formula, symmetry, theory, result, experimental value
cubic Mg3Ni20B6, No. 225, "r²SCAN, harmonic, at constant volume", "constant-volume heat capacity at 298 K (r2SCAN, harmonic approximation) 612 J/(mol K)", -
cubic Nb3Ni, No. 223, PBEsol+DMFT, electronic specific heat coefficient Cel/T 11.636 mJ/(mol K²), -
Mn2CoZn, P4mm, DFT-r2SCAN, energy above the convex hull 77 meV/atom; energy of cohesion 3.27 eV per atom; total DOS at the Fermi energy 0.35 per eV per atom; Sommerfeld constant without mass enhancement 3.32 mJ/(mol K²); density ρ 7.46 g/cm^3, -
SrO2, I4/mmm, DFT-r2SCAN, vibrational contribution to the entropy at 50 K 7.8 J/(mol K); vibrational contribution to the entropy at 100 K 27.6 J/(mol K); vibrational contribution to the entropy at 200 K 62.1 J/(mol K); vibrational contribution to the entropy at 298 K 86.4 J/(mol K); vibrational contribution to the entropy at 600 K 133.8 J/(mol K); vibrational contribution to the entropy at 1000 K 170.7 J/(mol K), "standard entropy = 13 cal/(mol K) (single crystal, 298 K)"
AmMoN3, C2/c, DFT-r2SCAN, energy above the convex hull 0.0 meV/atom; energy of cohesion 5.33 eV per atom; total DOS at the Fermi energy 0.39 per eV per atom; Sommerfeld constant without mass enhancement 4.65 mJ/(mol K²); density ρ 8.32 g/cm^3; energy of formation including the spin-orbit interaction -0.906 eV per atom, -
cubic YCuZnAl, No. 216, DFT-r2SCAN, energy above the convex hull 98 meV/atom; energy of cohesion 3.64 eV per atom; total DOS at the Fermi energy 0.25 per eV per atom; Sommerfeld constant without mass enhancement 2.36 mJ/(mol K²); density ρ 5.92 g/cm^3, -
La2Rh3Si5, Ibam, "r²SCAN, harmonic, at constant volume", "constant-volume heat capacity at 298 K (r2SCAN, harmonic approximation) 227 J/(mol K)", -
WC-type HfS, P-6m2, DFT-r2SCAN, energy above the convex hull 0.0 meV/atom; energy of cohesion 6.35 eV per atom; total DOS at the Fermi energy 0.06 per eV per atom; Sommerfeld constant without mass enhancement 0.26 mJ/(mol K²); density ρ 10.21 g/cm^3; energy of formation including the spin-orbit interaction -1.687 eV per atom, -